We ran r²SCAN on a neutral Ga-on-Ru antisite (6-fold site) in Y3Ru3Ga8 (C2/m) (28-atom cell, from the pure elements) and found that its formation energy is 0.29 eV.